Calculated properties

PET-OMat-S (machine-learned potential) run on cobalt monosilicide (CoSi) (space group C2/m, No. 12) finished: cell volume V (16 atoms) = 189.8 Å³
r2SCAN+rVV10 run on B2SeS2 (space group P2_1/m, No. 11) finished: cell volume V (20 atoms) = 445.0 Å³, volume per atom = 22.25 Å³
MS2 run on alpha-dysprosium finished: cell volume V (2 atoms) = 60.90 Å³
PBEsol run on CaPb2Te3 (space group Immm, No. 71) finished: cell volume V (Z = 2) = 393.2 Å³
r2SCAN+U run on ZrW7Si16O48 (space group C2) finished: cell volume V (144 atoms) = 1787 Å³
HSEsol run on Ba2LuO3F (space group P4/nmm) finished: cell volume V (14 atoms) = 249.5 Å³, volume per atom = 17.82 Å³
PBEsol run on Ru2Co4PtGeSi4 (space group I4mm, No. 107) finished: cell volume V = 281.8 Å³, number of atoms in the cell = 24
r2SCAN+U run on BiFeO4 (space group I41md) finished: cell volume V (Z = 4) = 291.4 Å³